Calculated properties

C16H13NO2 in P-1, No. 2 by r2SCAN+rVV10 shifted to the HSE06 gap => zero-frequency electronic refractive index 1.79, high-frequency dielectric constant 3.21, refractive index at a wavelength of 589 nm 1.84, double refraction at long wavelengths 0.300, optical birefringence at 589 nm 0.335, Abbe number (νd) 23
La4MgPd in F-43m, No. 216 by DFT (PBEsol) => enthalpy of formation -0.29 eV per atom